First-principles data

perturbation theory for the dielectric response (r2SCAN) predicts that CdMgTeSe (space group #160) has an optical dielectric constant entering the Fröhlich polaron model of 5.75.